Simulation summary

1. GeSi4C5 (C2), neutral Li interstitial, 40-atom cell, from the pure elements: BLYP (remark: doubtful: it includes the strain energy of another functional's geometry) E_f 2.77 eV
2. SrZrN2 (R-3m), neutral Zr-on-Sr antisite, 52-atom cell, from the pure elements: r2SCAN (remark: doubtful) E_f -1.10 eV
3. monoclinic SnHf2S4Se2 (Cm), neutral missing hafnium atom (v_Hf) (site 2 of 2), 27-atom cell, from the pure elements: r²SCAN+D3(BJ) E_f 7.18 eV
4. Sc4Pd3Ga (R-3m), neutral Ga vacancy, Ga-rich: r2SCAN E_f 1.98 eV
5. cubic strontium ferrate(IV), neutral missing oxygen atom (v_O), O-rich: r²SCAN+U E_f 0.79 eV
6. triclinic YRuAl11 intermetallic (P-1), neutral yttrium-on-aluminum antisite defect (Y_Al) (next to 10 Al), 26-atom cell, from the pure elements: r2SCAN E_f 0.96 eV
7. orthorhombic silver gallium germanide Ag14GaGe (Amm2), neutral oxygen in an interstitial position (O_i), 32-atom cell, from the pure elements: LDA (remark: doubtful: it includes the strain energy of another functional's geometry) E_f -1.89 eV
8. monoclinic Ba6Au3In intermetallic (P2_1/m), neutral missing indium atom (v_In), In-rich: r2SCAN E_f 1.04 eV
9. cubic magnesium chromium telluride MgCr2Te4 (Fd-3m), neutral copper in an interstitial position (Cu_i), 28-atom cell, from the pure elements: HSE06 (remark: doubtful: it includes the strain energy of another functional's geometry) E_f 0.57 eV
10. cubic Ti2RuRh intermetallic (Fm-3m), neutral missing ruthenium atom (v_Ru), 32-atom cell, from the pure elements: MACE-MPA-0 (machine-learned potential) E_f 2.00 eV
11. tetragonal ScPd2In7 intermetallic (I4/mmm), neutral missing indium atom (v_In) (4-fold site), 30-atom cell, from the pure elements: r2SCAN E_f 1.19 eV
12. orthorhombic PdCuSn4 intermetallic (Fmmm), neutral missing tin atom (v_Sn), 24-atom cell, from the pure elements: HSE06 (remark: doubtful: it includes the strain energy of another functional's geometry) E_f 0.41 eV